According to DFT-r2SCAN, MnNbRuSn (F-43m) has a distance between the nearest manganese and tin atoms of 2.76 Å, a distance between the nearest niobium and manganese atoms of 2.76 Å and a distance between the nearest niobium and ruthenium atoms of 2.76 Å.
According to DFT-HSE06, B on Si's site next to Si on N's site in β-Si3N4 (P63/m) (remark: B_Si–Si_N(0) can rearrange into a lower defect; B_Si–Si_N can rearrange into a lower defect) has a metastable transition level ε(0/−1) measured from the VBM of 4.26 eV and a metastable transition level ε(0/−1) measured down from the CBM of 1.51 eV.
According to DFT-r2SCAN, InLaO6W (P-31c) has a m_h (∥ ab) of 6.1 m₀ and a hole effective mass along the c axis of 3.8 m₀.
According to OFR2, In5Pd (P4/mmm) has an average DOS within approximately ±0.2 eV of the Fermi level of 0.385 states/eV per atom.
At the r2SCAN+rVV10 level, NaPaBr6 (C2/m) shows an effective density of states for holes at T = 300 K of 4.7e+20 cm⁻³ and a VB1–VB2 splitting of 0.00 eV.
At the r2SCAN+rVV10 level, Br4NaPd (P21/c) shows a net magnetic moment μ of 0.00 μB/atom.
According to DFT-r2SCAN, carbon (Fd-3m) has a theoretical bandgap energy of 4.36 eV. In experiments on it, the band gap is 5.5 eV (diamond, 298 K).
At the DFT-HSE06 level, Mg3Pd4Ta (P4/mmm) shows an average DOS within approximately ±0.2 eV of the Fermi level of 0.361 states/eV per atom.
At the DFT-PBEsol level, AlTa5 (Cmmm) (+0.75% axial strain in the [010] direction) shows a theoretical bandgap energy of 0.00 eV.
At the r2SCAN+SOC level, N4Ti3Y (P63/mmc) shows an average DOS within approximately ±0.4 eV of the Fermi level of 0.369 states/eV per atom.
According to DFT-r2SCAN, Mn3Cu4Ge2 (P-62m) has an elastic constant C11 of 195 GPa, an elastic constant C12 of 82.5 GPa, an elastic constant C13 of 89.6 GPa, an elastic constant C33 of 147 GPa and an elastic constant C44 of 72.2 GPa.
According to DFT-HSE06, In on Ge's site in AgInGeTe4 (I-4) has a transition level ε(0/−1) measured from the VBM of 0.03 eV and a transition level ε(0/−1) measured down from the CBM of 1.32 eV.